| Compound | Space group | System | Theory | Result |
|---|---|---|---|---|
| WLi6P4 | P6_3mc | - | DFT-r2SCAN | distance to the next valence band 0.18 eV |
| C8H8INO | P2_1/c | - | r2SCAN+rVV10 | energy above hull 220 meV/atom; cohesive energy 4.85 eV/atom; density 2.06 g/cm³; formation energy with spin-orbit coupling -0.139 eV/atom |
| TlAuBr4 | C2/m | -2.25% equibiaxial strain in (010), other strain components zero | rVV10 | energy relative to the unstrained cell 4.492 meV/atom; mean in-plane stress, positive in tension -1.023 GPa |
| LiThSb2 | P4/nmm | (102) surface | r2SCAN+rVV10 | surface energy 0.93 J/m2 |
| C8H14O12Sr2 | P2_1/c | - | r2SCAN+rVV10 | mean phonon frequency (Sr) 137 cm-1; mean phonon frequency (H) 1686 cm-1; mean phonon frequency (C) 922 cm-1; mean phonon frequency (O) 448 cm-1 |
| FeCr5 | Cmmm | - | r2SCAN with spin–orbit coupling | magnetic hardness parameter 0.66; bound on the energy product 20 kJ/m³; spin magnetisation 0.31 T |
| Ni3Ho2Si5 | Ibam | - | DFT-r2SCAN | mean Bader basin volume (Ho) 14.8 Å³; mean Bader basin volume (Ni) 14.2 Å³; mean Bader basin volume (Si) 14.9 Å³ |
| ReIn6O12 | R-3 | - | DFT-r2SCAN | electrons per atom (filled shells, In 5s) 0.5; band centre from the valence band top (filled shells, In 5s) -6.67 eV; electrons per atom (filled shells, In 5p) 0.7; band centre from the valence band top (filled shells, In 5p) -4.96 eV; electrons per atom (filled shells, Re 5d) 4.0; band centre from the valence band top (filled shells, Re 5d) -5.82 eV |
| Cu3Pt2 | C2/m | neutral Pt vacancy (V_Pt), simulation box of 30 atoms | DFT-PBEsol | density of states within about 0.4 eV of the Fermi level 0.617 states/eV per atom |
| Sr2LiNa3O4 | Cm | ε_biax = +2% in the (100) plane | MACE-MPA-0+D3(BJ) (machine-learned potential) | volume 14.9 Å³/atom |
| VCeNa2F8 | P2/m | - | r2SCAN+U | mean Bader basin volume (Na) 8.2 Å³; mean Bader basin volume (Ce) 17.8 Å³; mean Bader basin volume (V) 8.1 Å³; mean Bader basin volume (F) 14.8 Å³ |
| C | Fd-3m | S on C's site next to Si on C's site | DFT-r2SCAN | lowest energy found relative to the nearest pair (charge +2, 2.52 Å apart) -0.68 eV; lowest energy found relative to the nearest pair (charge +2, 2.95 Å apart) -0.61 eV; lowest energy found relative to the nearest pair (charge +2, 3.56 Å apart) -0.54 eV |